At the DFT (r2SCAN) level, CePdIn in P-62m shows an average Bader charge of Ce of 1.41 e, an average Bader charge of Pd of -1.23 e and an average Bader charge of In of -0.18 e.
According to DFT (r2SCAN), Sc2Rh5AgB2 in P4/mbm has an average Bader charge of Sc of 1.66 e, an average Bader charge of Rh of -0.60 e, an average Bader charge of Ag of -0.18 e and an average Bader charge of B of -0.07 e.
At the r2SCAN+rVV10 level, NaKPo in Pnma shows an average Bader charge of K of 0.77 e, an average Bader charge of Na of 0.80 e and an average Bader charge of Po of -1.57 e.
According to r2SCAN+U, TlCuZrF7 in Cmcm has an average Bader charge of Tl of 0.92 e, an average Bader charge of Cu of 1.50 e, an average Bader charge of Zr of 2.88 e and an average Bader charge of F of -0.76 e.
At the DFT (r2SCAN) level, Ni2Mg3Y4 in P2/m shows an average Bader charge of Y of 1.25 e, an average Bader charge of Mg of -0.18 e and an average Bader charge of Ni of -2.23 e.
At the r2SCAN+rVV10 level, TaW2Se4S2 in R3m shows an average Bader charge of Ta of 1.85 e, an average Bader charge of W of 1.18 e, an average Bader charge of Se of -0.57 e and an average Bader charge of S of -0.95 e.
According to r2SCAN+rVV10, C14H18MgO6 in P2_1/c has an average Bader charge of Mg of 1.78 e, an average Bader charge of H of 0.05 e, an average Bader charge of C of 0.36 e and an average Bader charge of O of -1.28 e.
At the DFT (r2SCAN) level, GdScO3 in R-3 shows an average Bader charge of Gd of 2.12 e, an average Bader charge of Sc of 2.10 e and an average Bader charge of O of -1.40 e.
According to DFT (r2SCAN), Au2Pt4Si7 in C2/m has an average Bader charge of Pt of -1.77 e, an average Bader charge of Au of -0.38 e and an average Bader charge of Si of 1.12 e.